crystal; space group; theory; result
O; P42/mnm; vdW-DF-cx; volume of the unit cell (4 atoms) 68.06 Å³
cubic Rb3Bi; Fm-3m; PET-OMat-S (machine-learned potential); "volume of the unit cell (16 atoms) 765.3 Å³; volume per atom 47.83 Å³"
LiInSe2; R-3m; r2SCANh; "volume of the unit cell (hexagonal axes, 12 atoms) 258.5 Å³; volume per atom 21.54 Å³"
ordered In0.75Al0.25As; P3m1; DFT-PBEsol; volume of the unit cell (8 atoms) 214.5 Å³
Al2BP2As; I-4m2; DFT (r2SCAN); volume of the unit cell (Z = 2) 216.9 Å³
NaMgSbCl6; P312; DFT (r2SCAN); "volume of the unit cell 232.0 Å³; number of atoms in the cell 9"
CaSnSiO5; C2/c; DFT (r2SCAN); volume of the unit cell (Z = 4) 392.0 Å³
ZnSn3O4; I4mm; r2SCAN+D3(BJ); "volume of the unit cell 267.4 Å³; number of formula units Z 2; volume per atom 16.71 Å³"